First-principles data

Calculations on Ti2Te (space group P6_3/mmc) with BLYP yield a cell volume (6 atoms) of 129.2 Å³.